Formula & Symmetry & Case & Theory & Remark & Result \\
\hline
Y2MoO4(SeO3)2 & P-1 & - & r²SCAN & - & oxygen 2p occupation number per atom 4.8; oxygen 2p band centre (filled states only, valence band top at zero) -2.75 eV \\
RbZn$_4$P$_3$ & P4/mmm, tetragonal & n-type carriers & HSE06 with spin–orbit coupling & - & maximum power factor divided by relaxation time at 300 K 5.6 ×10¹⁰ W/(m K² s); maximum power factor divided by relaxation time at 600 K 11 ×10¹⁰ W/(m K² s); maximum power factor divided by relaxation time at 900 K 16 ×10¹⁰ W/(m K² s) \\
Ga$_2$PSb & C2/m, monoclinic & (0 1 0) surface plane, 3.7 Å thick film & LDA & - & calculated energy gap 0.00 eV \\
LiRuBi$_2$O$_6$ & R3, rhombohedral & - & GGA-PBEsol & not the ground state & lattice parameter a 5.572 Å; cell length c 13.75 Å; ρ 8.382 g/cc; mean nearest-neighbour distance 2.039 Å \\
KAgFe$_2$Cl$_8$ & P$\bar{3}$m1, trigonal & - & r²SCAN+U+rVV10 & - & DOS effective mass m$_d$* of the conduction band 9.9 m_e; conduction-band effective DOS at 300 K 7.8e+20 cm⁻³; spacing of the two lowest conduction bands in the spin channel of the CBM 0.01 eV; valence-band hole effective mass 5.9 m_e; density-of-states mass m$_d$* for holes 6.5 m_e; effective DOS N$_v$ (T = 300 K) 4.1e+20 cm⁻³ \\
PdCuAg & Cmcm, orthorhombic & - & r²SCAN & - & mean Pd Bader volume 16.5 Å³; mean Cu Bader volume 11.4 Å³; mean Ag Bader volume 15.9 Å³ \\
Sr$_2$AlO$_4$ & I4/mmm, tetragonal & - & HSE & - & calculated spin-resolved band gap (one channel) 6.24 eV \\
BiMnSnO$_6$ & P4$_2$nm, tetragonal & (1 0 0) surface plane, top layer O, then 2 O, BiMnSn, 2 O, O, O and 2 O, from the bulk band edges & r²SCAN & - & E$_{vac}$ − E$_{CBM}$ 6.22 eV \\
CaBO2(OH) & P21/c & at 600 K & r²SCAN & - & frequency at 50% cumulative lattice thermal conductivity 75 cm⁻¹; frequency at 90% cumulative lattice thermal conductivity 223 cm⁻¹ \\
ZrOTe & P4/nmm & - & r²SCAN & - & wavenumber of the lowest-lying optical phonon at the Brillouin zone centre (negative if imaginary) 69.75 cm⁻¹; lattice thermal conductivity at 300 K, averaged over x, y and z 9.353 W/(m K); κ$_L$ (⊥ c, 300 K) 13.36 W/(m K); mean κ$_{lat}$ of the monoisotopic crystal at T = 300 K 9.527 W/(m K) \\
Ag2BiPO6 & C2/m & on the lattice of Ag2VPO6 & GGA-PBEsol & - & mean density of states in a window of roughly ±0.4 eV centred on E$_F$ 0.377 states/eV per atom \\
InGa$_6$As$_4$Sb$_3$ & P1, triclinic & Sb$_{Ga}$ (q = 0) center (site 2 of 6), 28-atom cell, μ$_i$ = μ$_i$(pure element) & LDA & doubtful: it includes the strain energy of another functional's geometry & defect formation enthalpy ΔH$_f$ 1.76 eV \\
Ni3Ir2B2 & C2/m & - & r²SCAN & - & density of states at the Fermi level with spin-orbit coupling 0.71 per eV per atom; E$_{coh}$ (SOC) 5.72 eV atom⁻¹ \\
zinc-blende CdTe & F-43m & Cl on Te's site next to interstitial H & HSE & - & complex binding energy for E$_F$ at the VBM (positive = bound) -0.30 eV; complex binding energy for E$_F$ at midgap (positive = bound) 0.00 eV; complex binding energy for E$_F$ at the CBM (positive = bound) 1.16 eV; complex binding energy for neutral pair from neutral constituents (positive = bound) 1.51 eV \\
AlF3 & Cmcm & interstitial F & r²SCAN with HSE06 band edges & - & zero-phonon line for hole capture in charge state -1 5.78 eV; d$_{FC}$ (hole capture, initial charge state -1) 1.29 eV; average phonon energy ⟨ħω⟩ for hole trapping at a defect of charge -1 61 meV; Huang–Rhys factor S (lower bound, hole capture, q = -1) 21.3; classical barrier ΔE$_b$ for non-radiative hole capture in the -1 charge state 3.90 eV; photoluminescence peak energy for radiative recombination of a valence-band hole with the defect in charge state -1 4.49 eV \\
SrPt$_3$Ge & Cmcm, orthorhombic & - & r²SCAN & - & energy width ΔE of the hyperbolic window 0.00 eV; mean imaginary dielectric constant ε₂ due to interband transitions at wavelengths of 800 to 2500 nm 37 \\